Task: estimate the r²SCAN+rVV10 result for RuSbV (space group #107).
Answer: unit cell volume (Z = 4) 225.1 Å³